First-principles data

Formula	Symmetry	Method	Magnetization M [Bohr magnetons per atom]
FeCrF6	R-3	r2SCAN+U	0.25
sodium plumbite	Cmcm	HSEsol	0.00
Y6Pd2O	P21/c	r²SCAN	0.12
UFeAl2	Cmcm	r²SCAN	0.47